First-principles data

Task: estimate the DFT (PBEsol) result for AgBSe$_{2}$ (space group I$\bar{4}$2d).
Answer: conventional cell volume 297.5 Å³ and number of atoms in the cell 16

Q: What does DFT (PBE) give for Pt (space group Fm-3m)?
A: The conventional cell volume (4 atoms) is 62.46 Å³.

Q: What does r2SCAN+U give for BaLa$_{2}$NiO$_{5}$ (space group P$\bar{4}$2$_{1}$m)?
A: The conventional cell volume (36 atoms) is 553.7 Å³.

Task: estimate the DFT (PBEsol) result for Tl$_{2}$BaCd$_{2}$Se$_{4}$ (space group C2/m).
Answer: conventional cell volume (18 atoms) 546.9 Å³ and volume per atom 30.39 Å³

Q: What does DFT (PBEsol) give for orthorhombic lanthanum yttrium oxide (space group Pnma)?
A: The conventional cell volume (20 atoms) is 298.7 Å³.

Task: estimate the HSE06 hybrid DFT result for SrCaCdAs$_{2}$ (space group Cmc2$_{1}$).
Answer: conventional cell volume 538.2 Å³ and number of atoms in the cell 20

Task: estimate the r2SCAN meta-GGA result for ThIr$_{3}$P (space group I4mm).
Answer: conventional cell volume 173.3 Å³ and number of atoms in the cell 10

Q: What does r2SCAN+rVV10 give for Mn$_{2}$HgSn (space group P4/mmm)?
A: The conventional cell volume (Z = 1) is 73.96 Å³.

Q: What does optB88-vdW give for 1T-PtSe2 (space group P-3m1)?
A: The conventional cell volume is 65.34 Å³ and the number of formula units Z is 1.

Q: What does DFT (PBE) give for CaCo$_{2}$Ga$_{3}$Al$_{6}$ (space group P6/mmm)?
A: The conventional cell volume (12 atoms) is 208.2 Å³.

Task: estimate the HSE06 hybrid DFT result for Zr$_{6}$PtAl$_{2}$ (space group P$\bar{6}$2m).
Answer: conventional cell volume (Z = 1) 188.0 Å³ and volume per atom 20.89 Å³

Task: estimate the r2SCAN+U result for BaFe2Si2O7 (space group P21/c).
Answer: conventional cell volume 647.0 Å³ and number of atoms in the cell 48